Y$_{3}$CrPt$_{12}$ in P4/mmm, tetragonal / r²SCAN / absolute value of the spin moment μ$_{S}$ at the Cr site (SOC included): 3.19 μB
LaPt in Cmcm, orthorhombic / vdW-DF2 / enthalpy of formation: -1.4 eV per atom [observed: formation enthalpy = -199 kJ/mol (298 K, high temperature calorimetry)]
calcium zirconium oxide in Cmcm, orthorhombic, electron transport / r²SCAN with spin–orbit coupling / thermopower S with 1e+18 carriers/cm³ at 300 K: -469 μV/K / thermopower S with 1e+19 carriers/cm³ at 300 K: -274 μV/K / thermopower S with 1e+20 carriers/cm³ at 300 K: -107 μV/K / thermopower S with 1e+21 carriers/cm³ at 300 K: -37 μV/K
Rb$_{3}$Ac$_{3}$PuO$_{8}$ in R$\bar{3}$m, rhombohedral / r²SCAN+U / 6d orbital population per Pu atom (occupied states): 1.4 / occupied Pu 6d band centre relative to the VBM: -2.84 eV / 5f orbital population per Pu atom (occupied states): 4.8 / occupied Pu 5f band centre relative to the VBM: -1.28 eV / 2p orbital population per O atom (occupied states): 4.8 / occupied O 2p band centre relative to the VBM: -2.14 eV
ZrHfN2 in Pmma / r²SCAN / calculated density: 10.44 g cm⁻³ / mean nearest-neighbour distance: 2.280 Å / a: 5.459 Å / b: 3.164 Å / c lattice constant: 5.481 Å / ⟨d⟩ from the Hf site to its 6 NNs: 2.280 Å
L21 Ni$_{2}$MnAl / r²SCAN / interband ε$_{2}$ at 0.5 eV: 6.6 / interband ε$_{2}$ at 0.75 eV: 8.5 / interband ε$_{2}$ at 1 eV: 9.2 / interband ε$_{2}$ at 1.25 eV: 3.8 / interband ε$_{2}$ at 1.5 eV: 5.6 / interband ε$_{2}$ at 2 eV: 12
antiperovskite Sc$_{3}$AlC in Pm$\bar{3}$m, cubic / r²SCAN / reflectance at 450 nm: 59 % / reflectance at 550 nm: 46 % / reflectance at 633 nm: 40 % / reflectance at 650 nm: 40 %
Er$_{5}$Al in C2/m, monoclinic / r²SCAN+rVV10 (remark: 4f levels left out) / computed electronic band gap: 0.0 eV
BaMg2MnH8 in P-3m1, No. 164 / r²SCAN / mean Bader atomic volume of barium: 26.4 Å^3 / mean Bader atomic volume of magnesium: 5.6 Å^3 / mean Bader atomic volume of manganese: 11.5 Å^3 / mean Bader atomic volume of hydrogen: 9.7 Å^3
Sr$_{2}$Bi$_{2}$O$_{7}$ in Imma, orthorhombic, (010)-plane biaxial strain: -0.5% / HSE / largest Sr–ligand distance in the first coordination shell: 2.947 Å / lattice strain perpendicular to the (010) planes: 0.441 %
Ni16GeP5 in P-1, (-111) surface, no spin / r²SCAN / specific surface energy: 1.8 J/m²
zinc-blende MgSe in F-43m, Se vacancy / DD-RSH-CAM (remark: further charges may be stable) / E(+2/0) - E$_{VBM}$: 2.77 eV / E$_{CBM}$ - E(+2/0): 1.85 eV / E(0/-1) - E$_{VBM}$: 4.55 eV / E$_{CBM}$ - E(0/-1): 0.08 eV
AlAsS3 in C2/m / r²SCAN+rVV10 (remark: without LO-TO splitting) / highest optical phonon frequency at Γ: 485 cm⁻¹
3R-CaGe2 in R-3m / r²SCAN with spin–orbit coupling (remark: The undoped crystal's own electrons and holes change the coefficient by 10 μV/K or more up to 10²⁰ per cm³ at 300 K, up to 10²⁰ at 600 K and up to 10²⁰ at 900 K, and the second set's often at heavier doping and lower temperature too. Those values, of which some even have their sign reversed, hang on the overlap, and on giving electrons and holes the same relaxation time. r2SCAN can close a real gap) / intrinsic S at T = 300 K (DOS scattering model): 15 μV/K / intrinsic S at T = 600 K (DOS scattering model): 54 μV/K / intrinsic S at T = 900 K (DOS scattering model): 65 μV/K
Rb2Cd2SeS2 in C2/m / r²SCAN+rVV10 / computed electronic band gap: 1.2 eV
LaPdZnSi$_{2}$ in I$\bar{4}$m2, tetragonal / r²SCAN / ρλ figure of merit along the worst transport axis: 20.4 ×10⁻¹⁶ Ω m²
Er2Mo2C3 in C2/m / r²SCAN / mean imaginary part of the interband dielectric function from 800 to 2500 nm: 27
BaCaBi4O8 in R3m / r²SCAN shifted to the HSE06 gap with spin–orbit coupling / computed E$_{onset}$ − E$_{g}$: 0.45 eV / photon energy hν at the 10 per micron onset of direct absorption: 2.98 eV / direct absorption coefficient at 589 nm: 0.00 per μm / ideal PCE at 0.5 μm absorber thickness (direct transitions only): 13.7 %
Cs2RbIrO6 in Fm-3m / r²SCAN / m$_{e}$*: 1.50 m0
C$_{20}$H$_{19}$N in P$\bar{1}$, triclinic / r²SCAN+rVV10 / energy separation between the two highest valence bands: 0.00 eV
europium(II) telluride in Pm$\bar{3}$m, cubic / r²SCAN+rVV10 / normalized first moment of the occupied Te 5p projected density of states about E$_{F}$: -2.99 eV
Li$_{3}$MnO$_{2}$F$_{2}$ in Cmmm, orthorhombic / r²SCAN with spin–orbit coupling / orbital magnetic moment of manganese with spins along the b axis: -0.019 μB
CaLaMg$_{2}$Ag$_{4}$ in R$\bar{3}$m, rhombohedral / r²SCAN / single-crystal elastic constant C11: 63.8 GPa / single-crystal elastic constant C12: 49.3 GPa / single-crystal elastic constant C13: 47.7 GPa / single-crystal elastic constant C33: 75.7 GPa / single-crystal elastic constant C44: 9.4 GPa / single-crystal elastic constant C14: 5.2 GPa
In$_{2}$MnZnF$_{6}$ in Fm$\bar{3}$m, cubic, (110)-plane biaxial strain: -1% / HSE / computed electronic band gap: 3.7 eV